{"formula": "Sn4S2SeTe", "sg": "Cm", "xc": "LDA", "cell volume [Å³]": 410.2, "number of formula units Z": 2}
{"formula": "tetragonal PbSiS4", "sg": "I-4", "xc": "PBEsol", "cell volume [Å³]": 305.2, "number of atoms in the cell": 12}